rhombohedral V2GaC (R3m); r2SCAN; hull distance 15 meV/atom; cohesive energy of the solid 5.52 eV atom⁻¹; DOS(E_F) 0.56 per eV per atom; γ_band 5.28 mJ/(mol K²); ρ 6.49 g/cm^3 [expt.: V2GaC (P63/mmc): density = 6.39 g/cm³ (theoretical density from lattice parameters)]
tetragonal MgScTi4Co6 (I4/mmm), pressure: 10 GPa; PBEsol+DMFT; γ_el 36.02 mJ/(mol K²)